DFT results

polonium dioxide (PoO$_{2}$) (Fm$\bar{3}$m), (001) in-plane biaxial strain of +3%, no out-of-plane cell relaxation by PET-MAD-S 1.6+D3(BJ) (machine-learned potential) -> lowest optical phonon at the zone centre (negative if imaginary) -128.7 cm⁻¹
BaMn$_{2}$Ga$_{9}$ (P6/mmm) by r2SCAN -> field gradient Vzz (Ba) 0.79 ×10²¹ V/m², field gradient's asymmetry (Ba) 0.00, quadrupole coupling size (Ba) 4.50 MHz, highest NQR line (Ba) 2.25 MHz, field gradient Vzz (Mn) 3.51 ×10²¹ V/m², field gradient's asymmetry (Mn) 0.00
Mg$_{5}$S$_{3}$Se$_{2}$ (Cm) by LDA -> electron effective mass 0.21 electron masses
Rb$_{2}$PbO$_{3}$ (Pnma) by r2SCAN -> density 5.78 g/cm³, energy above competing phases -44 meV/atom, cohesive energy 3.47 eV/atom; vs measured: density 5.84 g/cm³ (single crystal, X-ray density, X-ray diffraction)
LaRuSn3 (I4mm), (100) surface, 9.5 Å film by r2SCAN -> work function 4.19 eV
La$_{2}$NbIr$_{3}$Ge$_{4}$ (P$\bar{4}$m2) by r2SCAN -> unscreened plasma energy of free electrons 3.43 eV, least unscreened plasma energy over polarisations 2.30 eV, lowest plasmon 16.13 eV, sunlight absorbed by an opaque piece 46 %, daylight through a 10 nm film 28 %, width of hyperbolic range 0.00 eV
Ni$_{3}$GaTe$_{2}$ (P6$_{3}$/mmc) by LDA -> density of states within about 0.4 eV of the Fermi level 0.625 states/eV per atom
Mg$_{6}$VH$_{16}$ (Fm$\bar{3}$m) by r2SCAN -> formation energy -0.16 eV per atom